Computed values

We ran HSE06 + SOC on holes in Ca4P2Se (Fd-3m) and found that its maximum S²σ/τ at 300 K is 63 ×10¹⁰ W/(m K² s), its maximum S²σ/τ at 600 K is 69 ×10¹⁰ W/(m K² s) and its maximum S²σ/τ at 900 K is 70 ×10¹⁰ W/(m K² s).